DFT results

r²SCAN+rVV10 gives IrBi₂Te₅ (#166) a net moment per formula unit of 0.00 μB.

r2SCAN meta-GGA predicts that Li2BeO2 (I-42d) has a magnetic moment of 0.00 μB per formula unit.

r2SCAN meta-GGA predicts that Re₄V₅S (#63) has a net moment of 0.00 μB per formula unit.

DFT (PBE) gives Ru₂ZrN₃ (#139) (remark: another spin order may be lower) a total magnetic moment per formula unit of 1.27 μB.